Simulation summary

Calculations on the P<sub>i</sub> defect in anti-bixbyite Zn<sub>3</sub>N<sub>2</sub> with r2SCAN yield a M<sub>tot</sub>(host cell + one P atom) − M<sub>tot</sub>(host cell) of 1.06 Bohr magnetons.